Simulation summary

Calculations on rock-salt ScP [Fm-3m] with DFT (LDA) yield a conventional cell volume of 140.7 Å³ and a number of atoms in the cell of 8.
With DFT-PBEsol, we obtain for ordered Ga$_{0.5}$Al$_{0.5}$As [P2$_1$/m] a volume of the unit cell (8 atoms) of 186.6 Å³.